We ran r2SCAN+rVV10 on V3Te2 (I4/mmm) and found that its magnetic moment is 0.2 μB per atom. When Co7Zn (Fm-3m) is calculated with DFT-r2SCAN, the magnetic moment is 1.6 μB per atom. When spinel CuCr2S4 is calculated with DFT-r2SCAN, the magnetic moment is 0.7 μB per atom. Measurements on CuCr2S4 (Fd-3m) find a saturation moment per atom of 0.71 μB (spinel). When BiZrO4 (P-1) is calculated with DFT-r2SCAN, the magnetic moment is 0.0 μB per atom. When RbCaCoCl5 (C2/c) is calculated with r2SCAN+U+rVV10, the magnetic moment is 0.4 μB per atom. When SrRh3Cu2 (P6/mmm) is calculated with DFT-r2SCAN, the magnetic moment is 0.0 μB per atom. When Sr3RhTi2O9 (P4/mmm) is calculated with DFT-r2SCAN, the magnetic moment is 0.1 μB per atom. When ScMgHf2 (P4mm) is calculated with DFT-r2SCAN, the magnetic moment is 0.0 μB per atom. When Ta2VO6 (Pbcn) is calculated with DFT-r2SCAN, the magnetic moment is 0.0 μB per atom. We ran r2SCAN+rVV10 on HgBeSe2 (P42/m) and found that its magnetic moment is 0.0 μB per atom. We ran DFT-r2SCAN on Co6Ge2Si (Amm2) and found that its magnetic moment is 0.0 μB per atom. When Nd3SrN (Pm-3m) is calculated with PBEsol+U+SOC, the magnetic moment is 2.1 μB per atom. When Co10NiPtAl4 (Imm2) (-4.5% uniaxial strain along [100], other dimensions held) is calculated with DFT-r2SCAN (remark: doubtful: the cells may be in different spin or electronic states, so their differences needn't come from the stated change), the magnetic moment is 0.9 μB per atom. When As4P7 (C2/c) is calculated with vdW-DF3-opt2, the magnetic moment is 0.0 μB per atom. We ran DFT-HSE06 on MgMn3O4 (P-43m) and found that its magnetic moment is 0.0 μB per atom. We ran r2SCAN+rVV10 on NaIn2Bi (I4/mmm) and found that its magnetic moment is 0.0 μB per atom.